DFT results

DFT-r2SCAN predicts that LiBO2 in I-42d has a ρ of 2.90 g/cm³, a decomposition energy ΔE<sub>d</sub> (compound minus competing phases) of -25 meV atom⁻¹ and a cohesive energy per atom of 5.92 eV atom⁻¹. In the lab, LiBO2 (phase not stated) shows a density of 2.18 g/cm³ (298 K, monoclinic). r²SCAN+rVV10 gives NaPrSe<sub>2</sub> in R-3m a bulk modulus K of 40 GPa. DFT-r2SCAN gives RbNa2VO4 in I-42m a V/N of 15.6 A^3/atom. DFT-r2SCAN gives CaIrGa<sub>6</sub> in P4/mmm an absorption cross section per unit volume of a small sphere in water from 400 to 700 nm of 16 μm²/μm³ and an absorption cross section per unit volume of a small sphere in water from 700 to 1350 nm of 4.9 μm²/μm³. r²SCAN+rVV10 shifted to the HSE06 gap predicts that MoSeS (molybdenum sulfide selenide) in P-3m1 has a calculated absorption edge offset above E<sub>g</sub> of 0.70 eV, a threshold energy for direct absorption of 10 per micrometer of 2.03 eV, a direct contribution to the absorption coefficient at 589 nm of 14 per μm and an ideal solar cell efficiency η (thickness L = 0.5 μm, direct absorption) of 13.2 %. a learned potential, on a structure that the potential relaxed and DFT didn't gives KNa<sub>2</sub>Au<sub>2</sub> in P4<sub>2</sub>/mnm a MLIP-relaxed volume (no DFT relaxation) of 25.65 A^3/atom, an E<sub>f</sub> (MLIP energy and geometry, not DFT-relaxed) of -0.120 eV atom⁻¹ and a MLP-predicted formation energy with respect to competing phases for a structure relaxed by the MLP only, without DFT of 56 meV atom⁻¹. r²SCAN+rVV10 gives C<sub>10</sub>H<sub>6</sub>Cd<sub>2</sub>O<sub>10</sub> in C2/c an E(VB) − E(VB−1) of 0.00 eV. DFT-r2SCAN predicts that ScCoNi2C in P4/mmm (remark: metallic, and in good metals electrons carry most of the heat) has a bulk modulus divided by modulus of rigidity of 2.70, a longitudinal sound velocity v<sub>L</sub> of 6.49 km/s, a v<sub>t</sub> of 3.23 km/s, a mean acoustic wave velocity of 3.63 km/s, a Debye temperature T<sub>D</sub> of 481 K and a κ<sub>min</sub> of 1.4 W m⁻¹ K⁻¹.